DFT results

Formula	Symmetry	Case	Method	Remark	Result
LaCu2Ga2	#139	-	DFT-r2SCAN	-	main component V_zz of the EFG tensor at La 3.72 ×10²¹ V/m²; EFG asymmetry parameter η at the La site 0.00; magnitude of the La quadrupole coupling constant 18.5 MHz; highest nuclear quadrupole resonance frequency of lanthanum 3.97 MHz; main component V_zz of the EFG tensor at Cu 0.49 ×10²¹ V/m²; EFG asymmetry parameter η at the Cu site 0.00
Na3InCl6	#163	-	r²SCAN+rVV10	-	bulk modulus B 23 GPa
MgAg6Zn5	#65	-	DFT-r2SCAN	-	occupation n_4d per Ag atom 9.9; E_F-referenced center of mass of the occupied Ag 4d partial DOS -5.42 eV; occupation n_3d per Zn atom 10; E_F-referenced center of mass of the occupied Zn 3d partial DOS -7.81 eV
InAl4Te7	#31	-	r²SCAN+rVV10	-	bulk modulus B 20 GPa
Cd6S5Se	#157	-	DFT-HSE06	-	calculated E_gap 2.05 eV
Ba(AsF6)F	#2	hole-type charge carriers	r²SCAN + SOC	-	maximum S²σ/τ at 300 K 12 ×10¹⁰ W/(m K² s); maximum S²σ/τ at 600 K 14 ×10¹⁰ W/(m K² s); maximum S²σ/τ at 900 K 15 ×10¹⁰ W/(m K² s)
Sn4TiSSe9	#156	-	DFT-PBEsol	doubtful: it includes the strain energy of another functional's geometry	heat of formation -0.45 eV/atom
an amorphous solid of 38.3% CaO, 18.5% Al2O3, 36.8% SiO2, 6.5% MgO by moles	-	-	r²SCAN+rVV10	a learned potential made the glass	glass-limit thermal conductivity at 300 K from Cahill's formula 1.1 W/mK; glass-limit thermal conductivity from Cahill's formula for T ≫ Θ_D 1.3 W/mK; longitudinal wave velocity 6.07 km/s; shear wave velocity 3.40 km/s